At the DFT-r2SCAN level, CaCdSnF$_6$ (space group P312) shows an average volume per atom of 16.3 Å³/atom. At the DFT-r2SCAN level, Sc$_2$CO (space group R$\bar{3}$m) shows an average volume per atom of 12.0 Å³/atom. At the DFT-r2SCAN level, Ti2TaMo3 (space group Cmmm) shows an average volume per atom of 16.0 Å³/atom. According to r2SCAN0, Bi$_2$Mg$_4$O$_9$ (space group P$\bar{3}$c1) has an average volume per atom of 11.2 Å³/atom.